Computed values

tetragonal SnMnAg2S4 in #121; PBE (remark: other calculations of this phase find no net moment); magnetic moment per formula unit: 4.98 μB
monoclinic WHgO4 in #15; r²SCAN+rVV10; net moment: 0.00 μB/formula unit
Li4Hf2Si3O12 in R-3c; r2SCAN; net magnetisation: 0.00 μB per formula unit
LuMn2Si2 in I4/mmm; PBE; magnetic moment: 0.00 μB per formula unit
SrCu3Mn4O12 in Im-3; r²SCAN+U; net moment m per formula unit: 9.0 Bohr magnetons
triclinic Ti9Hf2SbO24 in #1; HSE06; magnetic moment: 0.00 μB per formula unit
monoclinic CuO2 in #15; r²SCAN+U; total spin moment per formula unit: 0.00 μB
MnNiSnO4 in Imma; PBE+U; net magnetisation: 0.00 μB per formula unit
Sr3Co(CN)3 in P63/m; r2SCAN; magnetic moment: 0.00 μB/formula unit
tetragonal SnZnSb2 in #122; r²SCAN+rVV10; total magnetic moment: 0.00 μB/formula unit
NaCl-type GaN; r2SCAN; magnetic moment: 0.00 μB/formula unit
tetragonal AlZnNiCo in #99; r2SCAN; total magnetic moment: 0.00 μB/formula unit
CrPtS4 in P2/m; LDA (remark: another spin order may be lower); magnetic moment: 2.34 μB per formula unit
Li2OsNbO6 in Pnn2; r2SCAN; magnetic moment: 0.00 μB per formula unit
monoclinic Mn2KSe2O10 in #12; PBE+U (remark: another spin order may be lower); total spin moment: 7.01 μB/formula unit
rhombohedral IrSr3O6 in #148; r²SCAN+rVV10; net moment m per formula unit: 0.00 Bohr magnetons